Simulation summary

Crystal	Symmetry	Case	Method	Result
Sc3Ir2Si4	C2/m	-	r2SCAN	ΔHf -1.0 eV per atom
TiMnCo2Ir2Al2	P-4m2	-	r2SCAN	elastic constant C11 369 GPa; elastic constant C12 88.4 GPa; elastic constant C13 162 GPa; elastic constant C33 297 GPa; elastic constant C44 146 GPa; elastic constant C66 70.4 GPa
MnFe2Co3	P4/mmm	+2.4% biaxial strain in the (110) plane	MACE-MPA-0 (machine-learned potential)	lowest zone-center optical phonon frequency (negative if imaginary) 129.1 cm-1
Ba3Hf2TiO9	P-3m1	-	r2SCAN	rms displacement of Ba along c at 298 K 0.076 angstrom; rms vibrational amplitude of barium in a direction perpendicular to c at 298 K 0.075 angstrom; rms displacement of Hf along c at 298 K 0.052 angstrom; rms vibrational amplitude of hafnium in a direction perpendicular to c at 298 K 0.053 angstrom; rms displacement of Ti along c at 298 K 0.064 angstrom; rms vibrational amplitude of titanium in a direction perpendicular to c at 298 K 0.063 angstrom